PBEsol run on PtNi3Ge4 (space group Cmmm) finished: unit cell volume (Z = 2) = 213.8 Å³